Ra2PO2N2H (space group Pnma) by r2SCAN+rVV10 => net moment per formula unit 0.00 μB
Ruddlesden–Popper NaPrTiO$_{4}$ by r2SCAN+SOC (remark: other calculations of this phase find no net moment) => net moment per formula unit 1.99 μB
Au4MoO4 (space group I4/mmm) by r²SCAN => net moment per formula unit 0.00 μB
Li$_{7}$SrCo$_{10}$Al$_{12}$ (space group #38) by r²SCAN (remark: the magnetic order is undecided) => net moment per formula unit 2.59 μB
RhCoNi$_{2}$ (space group #12) by r²SCAN (remark: another spin order may be lower) => net moment per formula unit 4.27 μB
FeVAs2O8F2 (space group No. 2) by GAM (remark: another spin order may be lower) => net moment per formula unit 5.00 μB
Ti$_{2}$VO$_{5}$ (space group #63) by r2SCAN+U => net moment per formula unit 0.06 μB
Cd$_{2}$Si$_{3}$Se$_{6}$S$_{2}$ (space group #3) by r²SCAN => net moment per formula unit 0.00 μB
W$_{3}$TeSe$_{5}$ (space group #160) by r2SCAN+rVV10 => net moment per formula unit 0.00 μB
Cs$_{2}$GeBrF$_{5}$ (space group #107) by r2SCAN+rVV10 => net moment per formula unit 0.00 μB
γ-Na2UF6 by r2SCAN-L (remark: other calculations of this phase find no net moment) => net moment per formula unit 2.00 μB
CsMgSb (space group #129) by r2SCANh => net moment per formula unit 0.00 μB
NaBaAu$_{2}$Sb$_{2}$ (space group #164) by GGA-PBEsol => net moment per formula unit 0.00 μB
CoFe (space group #221) by r²SCAN => net moment per formula unit 4.75 μB
Mn6ZnSnC2 (space group P4/mmm) by SCAN (remark: another spin order may be lower) => net moment per formula unit 13.11 μB
Fe$_{9}$In$_{2}$GeC$_{3}$ (space group #164) by LAK (remark: another spin order may be lower) => net moment per formula unit 18.91 μB
ZnAlPS (space group #160) by GGA-PBEsol => net moment per formula unit 0.00 μB
Sc$_{2}$CrNi$_{9}$ (space group #123) by GGA-PBEsol (remark: another spin order may be lower) => net moment per formula unit 0.86 μB
Ba$_{2}$MnTaO$_{6}$ (space group #123) by revTPSS (remark: another spin order may be lower) => net moment per formula unit 4.00 μB
Hf$_{3}$SnO$_{8}$ (space group #3) by HSE => net moment per formula unit 0.00 μB
Ta$_{2}$Pd$_{2}$GaAl (space group #115) by HSE => net moment per formula unit 0.00 μB
Sr$_{7}$Nb$_{6}$O$_{21}$ (space group #148) by r²SCAN => net moment per formula unit 0.00 μB
Cr$_{2}$O$_{2}$(BO$_{3}$) (space group #15) by GGA-PBE => net moment per formula unit 0.00 μB
ZnCl$_{2}$ (space group #152) by GGA-PBEsol => net moment per formula unit 0.00 μB